AtIPb (Cm); rVV10; unit cell volume (24 atoms): 1056 Å³; volume per atom: 44.01 Å³
AcNaSe₄Si (P2₁); r2SCAN+rVV10; unit cell volume: 389.5 Å³; number of atoms in the cell: 14